Simulation summary

Task: estimate the r2SCAN+rVV10 result for lithium magnesium gallium bromide (LiMgGa2Br5) (space group Cmc21).
Answer: volume 26.7 Å³/atom